First-principles data

When HfSnO4 (Pmn21) is calculated with r2SCAN, the lowest optical phonon at the zone centre (negative if imaginary) is 89.62 cm⁻¹, the mean linear thermal expansion coefficient at 300 K is 8.587 10⁻⁶/K, the mean Grüneisen parameter at 300 K is 1.738, the heat capacity at constant pressure at 300 K is 113.40 J/(mol K) and the entropy at 298.15 K is 109.80 J/(mol K).